{"formula": "Ge2As2Te", "sg": "Cc", "xc": "r²SCAN+D4", "calculated density [g/cm³]": 5.43}